DFT results

| Crystal | Symmetry | Case | lab value | Functional | Remark | Result |
|---|---|---|---|---|---|---|
| PaCu₄Si₃ | #123 | - | - | DFT (r2SCAN) | - | field gradient Vzz (Cu) -1.66 ×10²¹ V/m²; field gradient's asymmetry (Cu) 0.44; quadrupole coupling size (Cu) 8.84 MHz; highest NQR line (Cu) 4.56 MHz |
| herderite (CaBe(PO₄)F) | - | temp. 300 K | - | DFT (r2SCAN) | - | cubic forces at classical thermal displacements percent of harmonic 13; four phonon percent of heat carrying phonons scattering 9; tunnelling percent of conductivity 13 |
| NaCd₆F₁₂ | #148 | - | - | DFT (r2SCAN) | - | electrons per atom (filled shells, Cd 4d) 10; band centre from the Fermi level (filled shells, Cd 4d) -9.56 eV; electrons per atom (filled shells, F 2p) 5.8; band centre from the Fermi level (filled shells, F 2p) -6.53 eV |
| SrEr2S4 | Pnma | - | - | DFT (r2SCAN) | - | strongest infrared line 189 cm-1; strongest infrared line's intensity 1123 km/mol; total infrared intensity 3187 km/mol; highest polar longitudinal frequency 354 cm-1 |
| zinc-blende indium monophosphide | #216 | sulfur–silicon complex (S_P–Si_In) | - | DFT (r2SCAN) | - | lowest energy found relative to the nearest pair (charge +2, 4.9 Å apart) -0.42 eV |
| W₂P | #129 | (001)-oriented surface, slab: large | - | DFT (r2SCAN) | - | adsorption energy of H2O by r2SCAN -0.10 eV; adsorption energy of NH3 by r2SCAN -0.09 eV; adsorption energy of H2O less that of NH3 by r2SCAN -0.010 eV |
| Ag₂MnInSe₄ | #82 | - | - | hybrid DFT (HSE06) | - | theoretical gap of one spin 2.30 eV |
| SrPuBr₆ | #148 | - | - | r²SCAN+U | - | energy above hull 23 meV/atom; density 4.62 g/cm³ |
| ferroelectric lithium metaniobate | #161 | - | formation enthalpy -1338 kJ/mol | DFT (r2SCAN) | - | energy of formation -2.80 eV per atom |
| B₂Al₄P₅As | #156 | - | - | r²SCANh | - | theoretical band gap 1.42 eV |
| spinel MnCr2S4 | Fd-3m | - | - | PBEsol+DMFT at 600 K with a fixed double counting | - | magnetic ions' share of the states at the poorer edge of the gap by DMFT, taken as 0 if there is no gap or a wide band sets it 37 % |
| ordered In₁.₇₅Ga₀.₂₅O₃ | #15 | oxygen vacancy (V_O), Wyckoff position 8f (0.13, 0.37, 0.04), at the chemical potential limit most favorable to the defect | - | r²SCAN with HSE06 band edges | further charges may be stable | formation energy with Fermi level at valence band top (charge +2) -4.17 eV; formation energy with Fermi level at valence band top (charge +1) -1.60 eV; formation energy with Fermi level at valence band top (charge 0) 1.03 eV |
| Cd₃GeS₃Te | #38 | - | - | HSE06+BSE | - | median energy of the optical transitions 4.086 eV |
| Mg2PdIn | P4/mmm | (100) surface, ending in half a plane of PdIn over 2 Mg | - | DFT (r2SCAN) | - | work function 3.92 eV |
| Ba2MgSnS5 | Cmc21 | - | - | hybrid DFT (HSE06) | - | electronic permittivity 5.21; refractive index 2.28; birefringence 0.086; reflectance below the gap 0.153; electronic polarisability 32.5 Å³ per formula unit |
| Co₂MnAl | #225 | - | - | PBEsol+DMFT at 600 K with a fixed double counting, paramagnetic | - | paramagnet's gap by DMFT 0.0 eV; largest instantaneous local moment along one axis by DMFT 3.46 μB; paramagnet's largest lasting local moment along one axis by DMFT 3.23 μB |